DFT results

crystal, space group, functional, remark, net moment per formula unit [μB]
NiTi2NbN5, Cm, DFT-r2SCAN, -, 0.00
manganese titanium selenide Mn2TiSe4, #2, DFT-r2SCAN, another spin order may be lower, 10.00